With DFT-r2SCAN, we obtain for the Hf-Zr-Os compound Hf3Zr3Os2 (P4/mmm, No. 123) a net magnetic moment per f.u. of 0.00 μ_B. With DFT-r2SCAN, we obtain for the Cu-Ga-Al compound Cu3Ga5Al3 (I4mm, No. 107) a total spin moment per formula unit of 0.00 μB. Calculations on RbAgCrO3 (Pnma) with PBE+U (remark: another spin order may be lower) yield a magnetic moment of 2.00 μB per formula unit. With DFT-r2SCAN, we obtain for Mg2SeS (R-3m) a total spin moment of 0.00 μB/formula unit.